DFT results

[r2SCAN+U+V (U and V by linear response)] tetragonal VF₄ (I4/mmm, No. 139), element: V: largest atomic magnetic moment from r²SCAN+U+V = 0.78 μB